Simulation summary

Within strained cells' levels (r2SCAN, without spin-orbit coupling), Cu₂HgO₂ [P4₁2₁2] (temperature: 600, bands: hse06, carriers: holes, doping: 19) is found to have a deformation potential constant for holes of 1.4 eV. Li₂HfTiIr₂GeSi [P-4m2] (temperature: 900, bands: hse06, carriers: holes, doping: 19) was studied in strained cells' levels (r2SCAN, without spin-orbit coupling), where its deformation potential constant for holes equals 1.6 eV. Mg4Se3S [R3m] was studied in strained cells' levels (r2SCAN, without spin-orbit coupling), where its deformation potential constant for holes equals 2.9 eV. Within strained cells' levels (r2SCAN, without spin-orbit coupling), wurtzite-derived MgGeN₂ is found to have a deformation potential constant for holes of 3.5 eV. Within strained cells' levels (r2SCAN, without spin-orbit coupling), AuScS₂ [R-3m] (temperature: 600, bands: hse06, carriers: holes, doping: 19) is found to have a deformation potential constant for holes of 1.7 eV. wurtsalt ZnZrN₂ was studied in strained cells' levels (r2SCAN, without spin-orbit coupling), where its deformation potential constant for holes equals 1.2 eV.